With PW91, we obtain for nickeline (NiAs) a unit cell volume of 59.04 Å³ and a number of formula units Z of 2.